Simulation summary

HfPdAu$_2$ in Pmmn by the bands' velocities (r²SCAN, with PBEsol's spin-orbit correction) → plasma energy ħω_p (r2SCAN) 4.15 eV
Cu4Se5S in Pmmn by DFT (r2SCAN) → plasma energy ħω_p (r2SCAN) 3.08 eV, r2SCAN resistivity of a square wire of width 8 nm at 300 K 79.8 μΩ·cm, electrical resistivity due to phonon scattering at 77 K, calculated with Ziman's formula and the r2SCAN functional 17.39 μΩ·cm, Drude scattering time τ at 300 K 5.96 fs, phonon-limited temperature coefficient of resistivity α (r2SCAN, 300 K) 0.348 % per K, resistivity anisotropy ρ$_{max}$/ρ$_{min}$ (r2SCAN) 1.54